DFT results

AuScBa$_{2}$Si$_{2}$ (P$\bar{4}$m2, #115) was studied in r²SCAN+rVV10, where its unit-cell volume equals 160.8 Å³ and its number of formula units Z equals 1.